r2SCAN+rVV10 gives BiSnCl5 (space group P-1) a ρ of 4.66 g cm⁻³, a formation energy ΔEcp relative to the most competing phases of 3 meV atom⁻¹ and an atomisation energy per atom of 3.02 eV atom⁻¹.
When Li2ZnGeS4 (α, orthorhombic) is measured, the density is 2.922 g/cm³ (X-ray density). r²SCAN predicts that Li2ZnGeS4 (space group I-4) has a ρ of 2.91 g cm⁻³, a formation energy ΔEcp relative to the most competing phases of -22 meV atom⁻¹ and an atomisation energy per atom of 3.58 eV atom⁻¹.
r²SCAN gives La2NS (space group I4/mcm) a ρ of 6.07 g cm⁻³ and an atomisation energy per atom of 5.61 eV atom⁻¹.
r²SCAN gives Ba2La2NiAs4 (space group P2/m) a ρ of 5.70 g cm⁻³, a formation energy ΔEcp relative to the most competing phases of 79 meV atom⁻¹, an atomisation energy per atom of 4.45 eV atom⁻¹ and a density of states at the Fermi level of 0.19 per eV per atom.
r2SCAN+rVV10 predicts that amorphous B55Zr21Si18Al6 oxynitride with 39% N (remark: a learned potential made the glass) has a mass density of 3.209 g cm⁻³, a Young's modulus E of 110.401 GPa, a mean cationic coordination number ⟨CN⟩ of 3.947, an avg. bond length of 1.740 Å and an energy of formation of -2.157 eV atom⁻¹.
r²SCAN gives VBO4 (space group I-4) a ρ of 2.48 g cm⁻³, a formation energy ΔEcp relative to the most competing phases of 15 meV atom⁻¹ and an atomisation energy per atom of 6.19 eV atom⁻¹.
r²SCAN gives thortveitite-type scandium digermanate (space group C2/m) a ρ of 4.19 g cm⁻³, a formation energy ΔEcp relative to the most competing phases of 17 meV atom⁻¹ and an atomisation energy per atom of 5.97 eV atom⁻¹.
r2SCAN+rVV10 predicts that ZrNbSe4 (space group P2/m) has a ρ of 5.841 g cm⁻³, a mean nearest-neighbour (NN) spacing of 2.627 Å, a lattice parameter along the a axis of 6.215 Å, a lattice parameter b of 3.625 Å, a c of 6.311 Å and a conventional-cell β of 90.16 deg.
r²SCAN gives Zn4SiP4 (space group P-4m2) a ρ of 4.14 g cm⁻³, a formation energy ΔEcp relative to the most competing phases of 57 meV atom⁻¹, an atomisation energy per atom of 2.95 eV atom⁻¹ and a density of states at the Fermi level of 0.01 per eV per atom.
r2SCAN+rVV10 gives ZrSeF2 (space group P-1) a ρ of 5.04 g cm⁻³, a formation energy ΔEcp relative to the most competing phases of 40 meV atom⁻¹ and an atomisation energy per atom of 5.72 eV atom⁻¹.
r²SCAN gives Zr3Ir2PdGaAl2 (space group Amm2) a ρ of 9.449 g cm⁻³, a mean nearest-neighbour (NN) spacing of 2.664 Å, a lattice parameter along the a axis of 3.439 Å, a lattice parameter b of 12.48 Å, a c of 7.276 Å and an average Zr-site bond length (13 nearest neighbors) of 3.021 Å.
r²SCAN gives ScHfSi2 (space group Amm2) a ρ of 6.68 g cm⁻³, a formation energy ΔEcp relative to the most competing phases of 16 meV atom⁻¹, an atomisation energy per atom of 5.78 eV atom⁻¹ and a density of states at the Fermi level of 0.37 per eV per atom.